At the r2SCAN level, the (111) surface of La7GdO12 (I2_12_12_1, no. 24) (3 O termination above 3 O and 3 O, from the bulk band edges) shows a valence band maximum below the vacuum level of 5.37 eV.
According to r2SCAN, YMgPd4In2 (R-3m, no. 166) has a ρλ product along the least favorable axis of 20.4 ×10⁻¹⁶ Ω m².
At the r2SCAN level, Sr2YAg5S6 (C2/m, no. 12) shows a ratio of bulk to shear moduli (K/G) of 2.97, a longitudinal sound velocity of 4.10 km/s, a transverse wave speed c_T of 1.98 km/s, a v_m of 2.22 km/s, a Debye characteristic temperature of 236 K and a κ_min of 0.57 W/m·K.
At the SevenNet-0 (machine-learned potential) level, In4PN2Sb (Pm, no. 6) (remark: doubtful: it relaxed to a cell whose proportions differ from the given one's by over 8%; without LO-TO splitting) shows a top zone-centre optical mode of 438 1/cm.
According to r2SCAN, RbCr3S5 (C2/m, no. 12) (at 600 K) has a median velocity of phonons carrying heat along the best-conducting direction of 2.2 km/s and a median τ_ph (heat carriers, highest-κ direction) of 3.1 ps.
At the r²SCAN+rVV10 level, Fm-3m ZrN(100) on P-4m2 Ga2AsP(100) [zincblende (110)] (remark: this method failed a lab check: work of separation) shows a W_sep of 1.27 J/m².
According to r²SCAN+rVV10 with HSE06 band edges, Ia-3 Gd2O3(110) on Cc Cu2SiSe3(010) (remark: 4f levels left out) has an E_v(Gd2O3) - E_v(Cu2SiSe3) of -3.08 eV and an E_c(Gd2O3) - E_c(Cu2SiSe3) of 0.900 eV.
According to r²SCAN+rVV10, Cs2NaScP2 (Ibam, no. 72) (at 300 K) has a lattice thermal conductivity κ_L of an individual 100 nm crystallite along the a axis of 1.3 W/m·K, a κ_L along b in a single 100 nm grain of 0.69 W/m·K and a lattice thermal conductivity κ_L of an individual 100 nm crystallite along the c axis of 2.1 W/m·K.
According to r2SCAN, the (10-10) surface of BaHfF6 (R-3, no. 148) has a γ_surf of 0.35 J/m².
According to rSCAN, SiF3 (Fm-3m, no. 225) (remark: doubtful: it includes the strain energy of another functional's geometry) has an E_f of -2.68 eV atom⁻¹.
At the HSE06+SOC level, K2AgSb (Cmcm, no. 63) shows an intrinsic a-axis conductivity per unit relaxation time (σ_a/τ) at T = 900 K of 0.00016 ×10¹⁸ per Ω m s, an intrinsic b-axis conductivity normalised by the relaxation time τ at 900 K of 0.00016 ×10¹⁸ per Ω m s and an undoped electrical conductivity over relaxation time along the c axis at 900 K of 0.00061 ×10¹⁸ per Ω m s.
At the r2SCAN level, Ruddlesden-Popper SrLa2Al2O7 shows a magnitude of C_Q(La) of 60.6 MHz, a highest pure quadrupole resonance frequency of lanthanum of 13.0 MHz, a main component V_zz of the EFG tensor at Al of 1.42 ×10²¹ V/m², an EFG asymmetry (Al) of 0.00, a magnitude of C_Q(Al) of 5.02 MHz and a highest pure quadrupole resonance frequency of aluminum of 1.51 MHz.
At the DD-RSH-CAM level, a Na vacancy in Na2BeSiO4 (P2_1/c, no. 14) (site 4e at 0.26 0.68 0.14) (remark: further charges may be stable) shows a trap level E_t − E_v (-1/0) of 2.76 eV and a trap depth E_c − E_t (-1/0) of 6.52 eV.
At the PBEsol level, CoGe2 (Fm-3m, no. 225) shows a K_0 of 142 GPa.
According to r2SCAN, Sc2Ir12Si7 (P-6) has an E_f of -0.85 eV atom⁻¹.
According to r2SCAN, Pt7Ge2B2 (Cmmm) has an unscreened plasma energy of the conduction electrons of 4.92 eV, a minimum unscreened plasma energy over polarizations of 4.48 eV, a lowest plasmon energy of 16.82 eV, a −Re(ε)/Im(ε) at a wavelength of 633 nm of 0.02, a solar absorptivity of the opaque material of 39 % and a visible light transmittance of a 10 nm film of 19 %.
At the HSE06 level, K4AgAuBr10 (P4mm, no. 99) shows a calculated band gap of 0.64 eV.
At the r2SCAN level, a freestanding sheet of ordered W0.5Mo0.5Te2 shows an electron affinity χ of 3.84 eV.
According to HSE06+SOC, holes in the valence band of ZnSc2O4 spinel has a largest ratio of power factor to scattering time at 300 K of 23 ×10¹⁰ W/(m K² s), a largest ratio of power factor to scattering time at 600 K of 52 ×10¹⁰ W/(m K² s) and a largest ratio of power factor to scattering time at 900 K of 69 ×10¹⁰ W/(m K² s).
At the r2SCAN level, Ca2NiIr3As4 (P-4m2) shows a mean Bader charge on calcium atoms of 1.43 e, a mean Bader charge on nickel atoms of 0.07 e, a mean Bader charge on iridium atoms of -0.79 e and a mean Bader charge on arsenic atoms of -0.14 e.
According to r²SCAN+rVV10, CsPbSeF (R-3m, no. 166) has a Bader volume averaged over Cs sites of 36.1 Å³, a Bader volume averaged over Pb sites of 28.1 Å³, a Bader volume averaged over Se sites of 38.7 Å³ and a Bader volume averaged over F sites of 17.3 Å³.
According to HSE06, RaHBr (P4/nmm) has a calculated band gap of 4.35 eV.
At the r2SCAN level, Nb2Co3Zn (P6_3/mmc, no. 194) shows a L* (CIELAB colour) of 83, an a* value of -2, a CIELAB yellow-blue coordinate b* of 3 and a CIELAB chroma of 4.
At the r²SCAN+rVV10 level, Ga3Se4 (P-43m) shows a mean atomic volume of 25.3 Å^3/atom.
According to r²SCAN+rVV10, TlAuBr6 (P-1, no. 2) has an occupied Br 4p band centre relative to the VBM of -1.52 eV.
According to PET-OMat-S (machine-learned potential), the (10-10) surface of Ca2Au3Zn6 (P-62m) (19.8 Å film) has a γ_surf of 0.75 J/m².
At the r2SCAN level, Ti6VIr5 (Cmmm) shows a C44 of 88.5 GPa, a C55 of 89.0 GPa and a C66 of 119 GPa.
According to r²SCAN+rVV10, a film of cubic Ca3SnO(110) on cubic CaS(100) has a W_sep of 0.597 J/m², a minimum atom–atom distance between film and substrate of 2.71 Å and an interface dipole Δ of 0.156 eV.
At the SCAN level, rhombohedral B4C (R-3m, no. 166) shows an effective isotropic shear modulus μ of 192 GPa, a Young's modulus (isotropic average) of 454 GPa, an isotropic Poisson's ratio of 0.182, a c11 of 531 GPa, a c12 of 114 GPa and a c13 of 73.9 GPa. Measurements on it find a shear modulus of 188 GPa (ceramic, hot pressed, 21.7 wt% C), a Young's modulus of 450 GPa (technical ceramic) and a Poisson's ratio of 0.17 (ceramic, density 2.52 g/cm3).
According to r²SCAN with HSE06's shift, Al0.75Ba0.25O1.38 glass (remark: a learned potential made the glass) has a calculated Tauc band gap of 5.538 eV and a refractive index at 633 nm of 1.693.
At the r2SCAN level, Zr0.5N0.31Al0.19 glass (remark: a learned potential made the glass; this method failed its lab check) shows a thermal conductivity (electron + phonon) at 600 K of 5.84 W/m·K.
According to r²SCAN+U, Sr2ZnCoO4 (P6_3/mmc, no. 194) has a calculated direct band gap of 2.45 eV.